First-principles data

Formula & Symmetry & Theory & Result \\
\hline
cesium silver antimony chloride & P4/mmm, No. 123 & r2SCAN+rVV10 & net magnetization 0.0 Bohr magnetons per atom \\
NaBaOsH₇ (sodium barium osmium hydride) & C222₁, No. 20 & G₀W₀@r2SCAN & minimum direct G0W0 band gap (r2SCAN starting point) 4.75 eV; minimum direct gap minus fundamental gap from G0W0 on top of r2SCAN 0.01 eV \\